When IMgNaTe (P3m1, trigonal) is calculated with HSE06 (remark: doubtful: it includes the strain energy of another functional's geometry), the formation energy is -1.20 eV/atom.

We ran r2SCAN+rVV10 on CaZnPI (R-3m) and found that its formation energy is -1.18 eV/atom.